compound; symmetry; theory; remark; magnetic moment per formula unit [μB]
Tb2SnS5; Pbam; DFT (PBE); 4f moments left out; 0.00
MnCoAl2; P4/mmm; rVV10; -; 1.51